First-principles data

According to r2SCAN+rVV10, GdPuSe2 (R-3m) has a magnitude of the Gd spin magnetic moment with spin-orbit coupling of 7.01 μB, a magnitude of the Pu spin magnetic moment with spin-orbit coupling of 4.91 μB and a total spin moment M$_{spin}$ with spin–orbit coupling (SOC) of 1.62 μB per formula unit.

According to DFT-r2SCAN, MnNi$_{15}$Sb$_4$ (No. 123) has a magnitude of the Mn spin magnetic moment with spin-orbit coupling of 3.65 μB and a total spin moment M$_{spin}$ with spin–orbit coupling (SOC) of 6.82 μB per formula unit.

At the DFT-r2SCAN level, NiPt (No. 3) shows a magnitude of the Pt spin magnetic moment with spin-orbit coupling of 0.32 μB and a total spin moment M$_{spin}$ with spin–orbit coupling (SOC) of 1.16 μB per formula unit.

At the DFT-r2SCAN level, Rb$_2$Li$_2$PuO$_6$ (No. 166) shows a magnitude of the Pu spin magnetic moment with spin-orbit coupling of 0.21 μB and a total spin moment M$_{spin}$ with spin–orbit coupling (SOC) of 0.13 μB per formula unit.

According to r2SCAN+rVV10, Rb$_3$CeU$_2$Se$_6$ (No. 12) has a magnitude of the Ce spin magnetic moment with spin-orbit coupling of 1.09 μB, a magnitude of the U spin magnetic moment with spin-orbit coupling of 2.53 μB and a total spin moment M$_{spin}$ with spin–orbit coupling (SOC) of 6.77 μB per formula unit.

At the DFT-r2SCAN level, GdIrCu (No. 74) shows a magnitude of the Gd spin magnetic moment with spin-orbit coupling of 7.07 μB and a total spin moment M$_{spin}$ with spin–orbit coupling (SOC) of 7.12 μB per formula unit.

At the DFT-r2SCAN level, Ce$_2$PuSb$_2$N$_2$ (No. 12) shows a magnitude of the Ce spin magnetic moment with spin-orbit coupling of 0.24 μB and a magnitude of the Pu spin magnetic moment with spin-orbit coupling of 3.76 μB.

At the r2SCAN+U level, rhombohedral calcium manganese tungsten oxide (Ca2MnWO6) (R3, rhombohedral) shows a magnitude of the Mn spin magnetic moment with spin-orbit coupling of 4.13 μB.

According to DFT-r2SCAN, Ni$_4$Pt$_3$ (No. 139) has a magnitude of the Ni spin magnetic moment with spin-orbit coupling of 0.88 μB, a magnitude of the Pt spin magnetic moment with spin-orbit coupling of 0.21 μB and a total spin moment M$_{spin}$ with spin–orbit coupling (SOC) of 3.86 μB per formula unit.

At the DFT-r2SCAN level, HfTiCo2Ir2Ga2 (P-4m2) shows a magnitude of the Co spin magnetic moment with spin-orbit coupling of 1.47 μB.

According to r2SCAN+U, Ca$_2$MnTaO$_6$ (No. 11) has a magnitude of the Mn spin magnetic moment with spin-orbit coupling of 3.39 μB.

At the r2SCAN+rVV10 level, Cs$_2$NbTe$_3$ (No. 63) shows a magnitude of the Nb spin magnetic moment with spin-orbit coupling of 0.79 μB and a total spin moment M$_{spin}$ with spin–orbit coupling (SOC) of 1.00 μB per formula unit.

According to DFT-r2SCAN, Na$_3$PaHf$_2$S$_6$ (No. 12) has a magnitude of the Pa spin magnetic moment with spin-orbit coupling of 0.67 μB and a magnitude of the Hf spin magnetic moment with spin-orbit coupling of 0.20 μB.

According to r2SCAN+rVV10, FeNb$_4$Te$_4$ (No. 55) has a magnitude of the Fe spin magnetic moment with spin-orbit coupling of 1.78 μB and a total spin moment M$_{spin}$ with spin–orbit coupling (SOC) of 1.97 μB per formula unit.

At the DFT-r2SCAN level, AmAt$_2$·2H$_2$O (No. 15) shows a magnitude of the Am spin magnetic moment with spin-orbit coupling of 6.35 μB and a total spin moment M$_{spin}$ with spin–orbit coupling (SOC) of 6.88 μB per formula unit.

According to r2SCAN+U, NaTlUCl$_6$ (No. 163) has a magnitude of the U spin magnetic moment with spin-orbit coupling of 1.77 μB and a total spin moment M$_{spin}$ with spin–orbit coupling (SOC) of 1.90 μB per formula unit.